{"formula": "Mg1 Sc6 Te2", "sg": "#189", "xc": "DFT-r2SCAN", "net magnetic moment [μB/atom]": 0.17}
{"formula": "Al15 As4 Sb12 Ta1", "sg": "#160", "xc": "r2SCAN+rVV10", "net magnetic moment [μB/atom]": 0.00}
{"formula": "Hf6 In2 Mn1", "sg": "#189", "xc": "DFT-r2SCAN", "net magnetic moment [μB/atom]": 0.00}
{"formula": "Ca1 Cu1 Ge2 Mn1", "sg": "#119", "xc": "DFT-HSE06", "net magnetic moment [μB/atom]": 0.83}
{"formula": "Si1 Ta1 Zr1", "sg": "#139", "xc": "DFT-r2SCAN", "net magnetic moment [μB/atom]": 0.00}
{"formula": "Ca1 Fe2 O12 Si4", "sg": "#5", "xc": "r2SCAN+U", "net magnetic moment [μB/atom]": 0.00}
{"formula": "Ag1 Ba1 Ce1 S3", "sg": "#63", "xc": "r2SCAN+rVV10", "net magnetic moment [μB/atom]": 0.00}
{"formula": "(110)-oriented Co1 Fe1 Ni3 surface", "sg": "#107", "case": "thickness t = 5.2 Å", "xc": "DFT-r2SCAN", "net magnetic moment [μB/atom]": 1.47}